Task: estimate the HSE result for Ba2MgBiSb (Pmc21).
Answer: magnetic moment 0.00 μB/formula unit